At the r2SCAN+rVV10 level, Tl3B2Cl9 (space group No. 2) shows a cell volume V (Z = 2) of 749.8 Å³.

At the GGA-PBEsol level, NiRuSi2 (space group No. 26) shows a cell volume V of 100.6 Å³, a number of formula units Z of 2 and a volume per atom of 12.57 Å³.

At the r2SCAN+U level, V4Mn3NaO12 (space group No. 12) shows a volume of the unit cell (40 atoms) of 398.0 Å³ and a volume per atom of 9.950 Å³.

According to r2SCAN+D3(BJ), Bi5SbTe9 (space group No. 8) has a cell volume V (Z = 2) of 1038 Å³.

According to LAK, OsBeGe (space group No. 107) has a unit cell volume (6 atoms) of 73.81 Å³ and a volume per atom of 12.30 Å³.

According to PET-OMat-S+D3(BJ) (machine-learned potential), BeMgSe2 (space group No. 26) has a unit cell volume of 167.7 Å³, a number of formula units Z of 2 and a volume per atom of 20.96 Å³.

According to PET-OMAD-S (machine-learned potential), cubic InP (space group No. 216) has a volume of the conventional unit cell (8 atoms) of 203.4 Å³.

According to EAM (force field), MgPd2Cu (space group Fm-3m) has a unit cell volume (Z = 4) of 253.9 Å³ and a volume per atom of 15.87 Å³.

According to SevenNet-l3i5 (machine-learned potential), Zn2MgSe3 (space group No. 156) has a cell volume V of 148.5 Å³ and a number of formula units Z of 1.

According to PET-OMAD-S+D3(BJ) (machine-learned potential), Al3B3N4As2 (space group No. 156) has a volume of the unit cell (Z = 1) of 144.9 Å³.

According to r2SCAN+rVV10, Sn3PO4F3 (space group No. 146) has a cell volume (hexagonal axes, Z = 3) of 546.5 Å³.

At the GGA-PBEsol level, Cd2BaN2 (space group No. 164) (remark: doubtful: it relaxed to a cell whose proportions differ from the given one's by over 8%) shows a conventional cell volume of 86.92 Å³, a number of atoms in the cell of 5 and a volume per atom of 17.38 Å³.

At the PET-OMat-S (machine-learned potential) level, MnSn (space group P4/mmm) shows a conventional cell volume of 37.49 Å³ and a number of atoms in the cell of 2.

According to rVV10, C4H2N2O4 (space group No. 14) has a unit-cell volume (24 atoms) of 233.5 Å³ and a volume per atom of 9.728 Å³.

At the r2SCAN+rVV10 level, NbNi3Se5 (space group Cm) shows a volume of the unit cell of 658.1 Å³ and a number of formula units Z of 4.

According to LDA, YAlO3 (space group P21/m) has a volume of the conventional unit cell of 129.7 Å³ and a number of atoms in the cell of 10.